r2SCAN+rVV10 gives BaPtAuBi2 [P21/m] a Vzz at the Ba nucleus of 2.14 ×10²¹ V/m², a Ba-site field-gradient asymmetry parameter of 0.50, an absolute value of the nuclear quadrupole coupling constant of barium of 12.2 MHz and a Ba NQR frequency ν_NQR (highest line) of 6.35 MHz.